Computed values

DFT-HSE06 gives CuNi2GeO6 in R3, No. 146 a computed band gap of 0.14 eV. r²SCAN+U gives NaCaMnO4 in Pnma, No. 62 a shear modulus of 33 GPa and a Young's modulus of 86 GPa. r²SCAN+rVV10 with HSE06 band edges gives Sr substituting for Cs (SrCs) in Cs2GeCl6 in Fm-3m, No. 225 (remark: further charges may be stable) a unpaired electrons (charge +1) of 0.00 and a unpaired electrons (charge 0) of 1. r²SCAN+rVV10 predicts that Te48As27Ge25 glass (remark: a learned potential made the glass) has a density of 5.234 g/cm³, a Young's modulus of 23.506 GPa, a mean coordination of 2.797, a mean bond length of 2.609 Å and a formation energy of 0.071 eV/atom. DFT-PBEsol gives Ca2BiSbO6 in R-3, No. 148 a shear modulus (Hill average) of 59.91 GPa, a Young's modulus (Hill average) of 155.1 GPa, an elastic constant C11 of 235.7 GPa and an elastic constant C12 of 108.1 GPa. HSE06+SOC gives n-type carriers in W3MoSe4S4 in P-6m2, No. 187 a Seebeck coefficient at 300 K (doping 1e+18 per cm³) of -488 μV/K, a Seebeck coefficient at 300 K (doping 1e+19 per cm³) of -292 μV/K, a Seebeck coefficient at 300 K (doping 1e+20 per cm³) of -105 μV/K and a Seebeck coefficient at 300 K (doping 1e+21 per cm³) of -35 μV/K. r²SCAN+SOC gives Zn3InAlSe6 in R3 a valence split off energy of 0.35 eV, a valence spin splitting of 21 meV, a valence spin splitting coefficient α of 0.30 eV Å and a conduction spin splitting of 0.00 meV. DFT-r2SCAN predicts that CaB3O5(OH) in Pna21, No. 33 (remark: without LO-TO splitting) has a highest zone-center phonon of 3590 cm⁻¹.